First-principles data

Compound & Symmetry & Method & Result \\
\hline
B-Ta2O5 & C2/c & DFT (r2SCAN) & conventional cell volume 335.2 Å³; number of formula units Z 4; volume per atom 11.97 Å³ \\
Sc3TiAl2O9 & P4/mmm & DFT-PBEsol & volume of the conventional unit cell (15 atoms) 150.9 Å³ \\